Simulation summary

Within r2SCAN+rVV10 with HSE06 band edges, Pm-3m NdZn(110) on Fd-3m La2Zr2O7(110) (remark: this method failed a lab check: a barrier's change between two metals on one substrate; 4f levels left out) is found to have an n-SBH of 1.21 eV and a p-SBH of 4.33 eV. K2PbUTe4 (space group P2/m) was studied in r2SCAN+rVV10, where its theoretical VBM–CBM gap equals 0.53 eV. intermetallic TiMnPd$_6$ (space group P4/mmm, no. 123) was studied in PBEsol+DMFT, where its highest long-lived on-site d-electron moment in the paramagnetic (PM) phase equals 4.089 μ_B and its instantaneous d-shell moment (maximum over sites) equals 4.170 μ_B. Within hybrid DFT (HSE06), GdAgTi2O6 (space group Pmc21) is found to have a theoretical E$_g$^dir of 3.77 eV and a theoretical electronic band gap E$_g$ with SOC included of 3.66 eV. AcPd4Cd (space group F-43m) was studied in DFT (r2SCAN), where its partial DOS of Ac 6d states at E$_F$ per eV and Ac atom equals 0.27, its partial DOS of Ac 5f states at E$_F$ per eV and Ac atom equals 0.091, its partial DOS of Pd 4d states at E$_F$ per eV and Pd atom equals 0.51 and its partial DOS of Cd 4d states at E$_F$ per eV and Cd atom equals 0.003. intermetallic DyMg$_7$ (space group I4/mmm, no. 139) was studied in DFT (r2SCAN), where its bulk modulus K equals 41 GPa. Na$_3$GaSiO$_5$ (space group Pna2$_1$, no. 33) was studied in hybrid DFT (HSE06), where its theoretical VBM–CBM gap equals 5.10 eV. KNaOsO$_4$ (potassium sodium osmium oxide) (space group I$\bar{4}$, no. 82) was studied in r2SCAN shifted to the HSE06 gap, where its index of refraction at 589 nm for light polarized perpendicular to the c-axis equals 1.98 and its index of refraction along c at a wavelength of 589 nm equals 1.67. Within DFT (r2SCAN), Zr$_5$N$_6$ (zirconium nitride) (space group C2/m, no. 12) is found to have a superconducting gap variation over the Fermi surface (r2SCAN) of 23 %, a ξ$_{clean}$ (r²SCAN) of 39 nm, a clean-limit London penetration depth (r2SCAN) of 58 nm, a λ⟨ω²⟩ (r2SCAN) of 1294 meV² and a logarithmic moment ω$_{log}$ of the Eliashberg spectral function at the r2SCAN level of 31.5 meV. Within DFT (r2SCAN), Ba2SrGe2 (space group C2/c) is found to have a net spin moment of 0.00 μB/atom. Within MS-PBEl, B19 TiAu ((001) biaxial strain, ε = +0.5%) is found to have a net spin moment of 0.55 μB/atom. Within AM05, HfZrTiSiSe8 (space group I-4) (remark: doubtful: it includes the strain energy of another functional's geometry) is found to have a heat of formation of -0.86 eV/atom. Within r2SCAN+U, FeIrO5 (space group P-1) is found to have a Fe magnetic moment of 3.78 μ_B. Fe-B-Co-Ti amorphous alloy (14 at.% B, 13 at.% Co and 10 at.% Ti, balance Fe) was studied in DFT (r2SCAN) (remark: a learned potential made the glass), where its ρ equals 7.22 g/cm³. EuCu$_2$Ge$_2$ (europium copper germanide) (space group I4/mmm, no. 139) was studied in DFT (r2SCAN), where its reflection dip wavelength λ$_{dip}$ equals 670 nm and its dip reflectivity R$_{dip}$ equals 42 %. YGaH$_6$ (yttrium gallium hydride) (space group R$\bar{3}$m, no. 166) was studied in PET-OMat-S (machine-learned potential), where its heat of formation equals -0.03 eV/atom. Within r2SCAN+U, Ac$_2$PuO$_6$ (actinium plutonium oxide) (space group Pnnm, no. 58) is found to have a volume per atom of 20.1 A^3/atom. Within DFT (r2SCAN), a molybdenum substitutional on niobium (Mo$_\text{Nb}$) in intermetallic Nb$_2$Ni (space group I4/mcm, no. 140) (site fraction 1/16) is found to have an average DOS within approximately ±0.4 eV of the Fermi level of 0.990 states/eV per atom. Within DFT (r2SCAN), Ag5Au (space group Amm2) is found to have an elastic stiffness constant C$_{44}$ of 27.4 GPa, an elastic stiffness constant C$_{55}$ of 25.4 GPa and an elastic stiffness constant C$_{66}$ of 25.1 GPa. Mn$_2$Si (manganese silicide) (space group Immm, no. 71) was studied in DFT (r2SCAN), where its partial DOS of Mn 3d states at E$_F$ per eV and Mn atom equals 0.54 and its partial DOS of Si 3p states at E$_F$ per eV and Si atom equals 0.13. Within hybrid DFT (HSE06), a chlorine antisite on the oxygen site (Cl$_\text{O}$) in Pb$_2$NbO$_2$(SeO$_3$)$_2$Cl (space group P2$_1$, no. 4) (site at 0.33 0.51 0.76, multiplicity 2, Wyckoff letter a) is found to have a (-1/+1) charge transition level above the VBM of 2.73 eV and a (-1/+1) charge transition level below the CBM of 0.86 eV. Within r2SCAN+rVV10, without spin-orbit coupling, averaged at 300 K, over all directions, alpha-AgSbS2 (space group C2/c) is found to have a mean hole effective mass m$_h$* of 1.13 mₑ. Within r2SCAN shifted to the HSE06 gap, SrBiO3 (space group P21/c) is found to have a long-wavelength refractive index of 2.50, an optical permittivity ε$_{opt}$ of 6.23, a refractive index at 589 nm of 4.59, a static electronic birefringence of 0.054, a birefringence value (Δn) at λ = 589 nm of 0.474 and a direct absorption edge (α = 1 μm⁻¹) of 2.02 eV. Within DFT (r2SCAN), Y$_2$RhSe (yttrium rhodium selenide) (space group Cmcm, no. 63) is found to have a NN Y–Rh separation of 2.82 Å and a NN Y–Se separation of 2.91 Å.